When CsSr2PaO5 (space group Immm) is calculated with r²SCAN, the computed least direct gap is 3.83 eV and the computed band gap with spin-orbit coupling is 3.45 eV.
We ran r²SCAN on the Sc6As2S (10-10) surface (space group P-62m) (remark: on (10−10), with the saddle 0.37 eV below the gas) and found that its barrier to splitting gaseous NH3 in r2SCAN is 0.00 eV.
We ran r²SCAN+rVV10 on Tl3DyBi2Se6 (space group C2/m) and found that its nearest neighbours (Dy–Se) is 2.88 Å, its nearest neighbours (Bi–Se) is 2.94 Å and its nearest neighbours (Tl–Se) is 3.24 Å.
When Ni5O4(SO4) (space group R-3m) is calculated with r²SCAN+U, the formation energy is -1.25 eV/atom.
When PtZnAl2 (space group Cmcm) is calculated with r²SCAN, the quadrupole coupling size (Al) is 5.55 MHz and the highest NQR line (Al) is 1.49 MHz.
We ran r²SCAN with HSE06 band edges on Si on Al's site in chalcopyrite GaAlAs2 (space group I-42d) (in the growth that favours it most) and found that its formation energy with Fermi level at valence band top (charge +1) is -0.57 eV, its formation energy with Fermi level at valence band top (charge 0) is 1.34 eV and its formation energy with Fermi level at valence band top (charge -1) is 3.37 eV.
We ran r²SCAN+rVV10 on R-3m KNdTe2(10-14) on F-43m GaAs(110) and found that its work of separation is 0.341 J/m², its shortest distance across is 2.64 Å and its interface dipole is -0.723 eV.
When Lu4Zr3O12 (space group P-1) (at 300 K) is calculated with r²SCAN, the cubic forces at classical thermal displacements percent of harmonic is 14, the four phonon percent of heat carrying phonons scattering is 7 and the tunnelling percent of conductivity is 10.